First-principles data

Task: estimate the r²SCAN+rVV10 result for orthorhombic CsTbHgSe₃ (Cmcm).
Answer: unit cell volume (Z = 4) 741.6 Å³

Task: estimate the r²SCAN+D4 result for trigonal LuCuSe₂ (P3m1).
Answer: unit cell volume (4 atoms) 87.92 Å³